Calculated properties

r²SCAN+U gives monoclinic BaCaVO(PO$_4$)$_2$ (space group P2$_1$/c, No. 14) a frequency of the highest phonon mode of 1190 1/cm, a maximum longitudinal phonon frequency at the Gamma point of 1189 1/cm, an average phonon frequency of 454 1/cm, a T$_D$ derived from the average phonon frequency of 872 K, a largest gap in the phonon spectrum of 253 1/cm and a zero-point vibrational energy of 84.5 meV atom⁻¹.